Computed values

rhombohedral Ti$_{4}$Ru in R$\bar{3}$m, rhombohedral; PBEsol; DOS near E$_{F}$ (about ±0.2 eV): 1.026 states/eV per atom
tetragonal WRu$_{8}$ in I4/mmm, tetragonal, sheared by +1.5% between the [001] and [110] axes; PBEsol; DOS near E$_{F}$ (about ±0.2 eV): 1.063 states/eV per atom; strain energy E$_{s}$: 2.343 meV per atom; shear stress: 3.666 GPa
ScAuZnAl, slab model of the (110) surface, ~9 Å thick, outermost Zn replaced by Cd; rMS-RPBEl; DOS near E$_{F}$ (about ±0.2 eV): 0.397 states/eV per atom
orthorhombic perovskite CaCrO$_{3}$, (001) surface, t$_{film}$ = 10.5 Å; PBEsol (remark: not the ground state); DOS near E$_{F}$ (about ±0.2 eV): 0.600 states/eV per atom; spin polarization around the Fermi energy: 99.97 %; maximum site-projected spin moment: 1.855 μB
orthorhombic HfMoN$_{2}$ in Pnma, orthorhombic, (010) surface, t$_{film}$ = 6.0 Å; PBEsol; DOS near E$_{F}$ (about ±0.2 eV): 0.471 states/eV per atom
monoclinic Ag$_{5}$Au$_{2}$ in C2/m, monoclinic; rSCAN; DOS near E$_{F}$ (about ±0.2 eV): 0.261 states/eV per atom
trigonal ZrTaSnS$_{6}$ in P3m1, trigonal; r2SCAN+rVV10; DOS near E$_{F}$ (about ±0.2 eV): 0.276 states/eV per atom
orthorhombic Ru$_{5}$Ge in Cmmm, orthorhombic, sheared by +1.5% between the [001] and [100] axes; optPBE-vdW; DOS near E$_{F}$ (about ±0.2 eV): 1.097 states/eV per atom
FeTi2Si2 in C2/m, -3% biaxial strain in the (001) plane, other dimensions held; r2SCAN; DOS near E$_{F}$ (about ±0.2 eV): 0.464 states/eV per atom; strain energy E$_{s}$: 36.87 meV per atom; mean in-plane stress σ$_{∥}$ (positive = tensile): -14.82 GPa
tetragonal NpRu$_{2}$Si$_{2}$ in I4/mmm, tetragonal, (100) surface, t$_{film}$ = 6.2 Å; LDA; DOS near E$_{F}$ (about ±0.2 eV): 2.349 states/eV per atom; spin polarization around the Fermi energy: 77.36 %
tetragonal Zr$_{3}$Se$_{2}$ in I4/mmm, tetragonal; HISS; DOS near E$_{F}$ (about ±0.2 eV): 0.263 states/eV per atom
monoclinic Y$_{3}$Zn$_{4}$Al$_{2}$ in C2/m, monoclinic; PBEsol; DOS near E$_{F}$ (about ±0.2 eV): 0.653 states/eV per atom